Compound & Space group & System & Theory & Remark & Result \\
\hline
Fm-3m CeO2(111) on R-3m Bi2Te2Se(0001) & - & - & r²SCAN+rVV10 with HSE06 band edges & - & valence band offset (film relative to the substrate) -1.99 eV \\
tavorite-type LiCoSO$_{4}$F & - & at a temperature of 600 K & r²SCAN+U & - & wavenumber below which modes carry 50% of the heat in a polycrystal with 100 nm grains 65 1/cm; wavenumber below which modes carry 90% of the heat in a polycrystal with 100 nm grains 244 1/cm \\
nickel gold silicide Ni$_{3}$AuSi$_{6}$ & R$\bar{3}$m & - & r2SCAN meta-GGA & - & F$_{vib}$(50 K) 49 meV atom⁻¹; F$_{vib}$(100 K) 47 meV atom⁻¹; F$_{vib}$(200 K) 35 meV atom⁻¹; F$_{vib}$(298 K) 15 meV atom⁻¹; F$_{vib}$(600 K) -88 meV atom⁻¹; F$_{vib}$(1000 K) -282 meV atom⁻¹ \\
a-Hf$_{0.3333}$O$_{0.6667}$ & - & Cd$_{\mathrm{Hf}}$, average over sites, Fermi level at the valence band maximum, relative to Cd and Hf metals, both hcp & r2SCAN meta-GGA & the same calculation in HSE06 failed its lab check; a learned potential made the glass & formation energy in charge state 0 9.70 eV; formation energy in charge state -1 10.59 eV; formation energy in charge state -2 11.21 eV \\
lead zirconium oxide PbZrO$_{3}$ & I4/mcm & - & r2SCAN meta-GGA & - & hole effective mass in the ab plane 1.1 m_0; hole mass parallel to the c-axis 0.57 m_0 \\
amorphous Hf57Zr37Sc6 oxide & - & - & r2SCAN meta-GGA & a learned potential made the glass & ε$_{s}$ 19.342 \\
strontium manganese arsenide SrMn$_{2}$As$_{2}$ & I4/mmm & at a temperature of 600 K & r2SCAN meta-GGA & - & median group velocity of heat-carrying phonons along the direction of lowest thermal conductivity 1.8 km s⁻¹; median phonon lifetime (heat-carrying modes, minimum-κ direction) 4.7 ps \\
MnNaBrCl$_{2}$ & Cmcm & - & r²SCAN+U & - & Curie-Weiss temperature θ$_{CW}$ -24 K \\
F$_{6}$NaRb$_{2}$Ru & Fm$\bar{3}$m & - & r2SCAN meta-GGA & - & energy separation to the next valence band of the same spin 0.00 eV \\
intermetallic Ti$_{6}$RhNi$_{5}$ & C2/m & - & DFT (PBEsol) & - & lattice parameter a 13.37 Å; b lattice parameter 5.560 Å; c 4.488 Å; ρ$_{calc}$ 7.146 g/cm^3; mean distance to the closest neighbouring atom 2.525 Å; conventional unit-cell parameter β 107.7 ° \\
BiTeO$_{3}$I(110) & P2$_{1}$/c & O-terminated, with O (out of TeO$_{2}$), Te, TeO (out of TeO$_{2}$) and O beneath & r²SCAN+rVV10 & - & E$_{surf}$ 0.42 J m-2 \\
a-Hf$_{0.7}$Ta$_{0.12}$Zr$_{0.1}$La$_{0.08}$O$_{2.02}$ & - & - & r²SCAN+rVV10 & a learned potential made the glass & minimum thermal conductivity κ$_{min}$ at 300 K from the Cahill model 0.88 W/(m K); Cahill–Pohl κ$_{min}$ in the high-temperature limit 0.97 W/(m K); longitudinal speed of sound 4.69 km s⁻¹; v$_{T}$ 2.42 km s⁻¹ \\
cobalt gallium niobium sulfide CoGaNbS$_{4}$ & Pm & - & r²SCAN+rVV10 & - & energy by which FM order is favored over the best competing order -133 meV per magnetic atom \\
intermetallic Ta$_{2}$Pb & I4/mmm & - & DFT (PBEsol) & - & C$_{13}$ 104.6 GPa; C$_{33}$ 239.5 GPa; C$_{44}$ 89.46 GPa; Poisson's ratio (Voigt–Reuss–Hill average) 0.285; longitudinal wave velocity of the polycrystalline aggregate 4.041 km s⁻¹; transverse sound velocity v$_{t}$ of the polycrystalline aggregate 2.216 km s⁻¹ \\
bismuth copper sulfide Bi$_{2}$CuS$_{3}$ & P$\bar{1}$ & - & r²SCAN+SOC & - & hole-band spin splitting 0.00 meV; α (VB spin splitting) 0.00 eV Å; spin splitting of the conduction band 0.00 meV; coefficient α of the linear-in-k spin splitting in the conduction band 0.00 eV Å \\
calcium aluminum hafnium oxide Ca$_{2}$Al$_{2}$Hf$_{2}$O$_{9}$ & Pbcn & Mg$_{\mathrm{Al}}$, growth conditions giving the lowest defect formation energy & r²SCAN with HSE06 band edges & - & formation energy with the Fermi level at midgap 0.42 eV \\
scandium telluride Sc$_{2}$Te$_{3}$ & P2$_{1}$/m & (010) surface, thickness t = 6.1 Å & HSE12s & - & surface ionization energy 5.51 eV \\
ZrPd6Pt & P4/mmm & - & r2SCAN meta-GGA & - & Zr 4d orbital occupancy per atom 2.7; E$_{F}$-referenced center of mass of the occupied Zr 4d partial DOS -3.11 eV; Pd 4d orbital occupancy per atom 9.3; E$_{F}$-referenced center of mass of the occupied Pd 4d partial DOS -2.77 eV; Pt 5d orbital occupancy per atom 9.1; E$_{F}$-referenced center of mass of the occupied Pt 5d partial DOS -2.51 eV \\
SrAgScSe2S & Cmcm & - & r2SCAN meta-GGA & - & centroid of the occupied S 3p PDOS (E$_{VBM}$ = 0) -3.07 eV \\
intermetallic EuPdPtAl$_{2}$ & P4/nmm & - & r2SCAN meta-GGA & - & N(E$_{F}$) 0.71 per eV per atom \\
calcium platinum phosphide CaPt$_{3}$P & P4mm & - & r2SCAN meta-GGA & - & unscreened intraband plasma energy 4.97 eV; minimum unscreened ħω_p over polarizations 4.26 eV; lowest plasmon energy 14.53 eV; −ε′/ε″ (633 nm) 0.43; opaque-surface solar absorptance α$_{sol}$ 40 %; visible light transmittance of a 10 nm film 24 % \\
intermetallic Ti$_{8}$Fe$_{6}$IrRh & I4/mmm & - & OFR2 & doubtful: it includes the strain energy of another functional's geometry & enthalpy of formation -0.52 eV per atom \\
Fe5Sn & C2/m & - & r2SCAN meta-GGA & - & net spin moment with SOC 13.03 μB per formula unit \\
sodium manganese aluminum fluoride NaMnAlF$_{6}$ & P$\bar{3}$1c & - & r²SCAN+U & - & maximum spin moment within an atomic sphere 4.33 μB; splitting between spin-up and spin-down bands averaged over the top 1 eV of filled states 0.002 eV; average spin splitting within 1 eV above the conduction band minimum 0.001 eV; energy change from the most favourable altermagnetic order to the most favourable competing order 0.2 meV per magnetic atom \\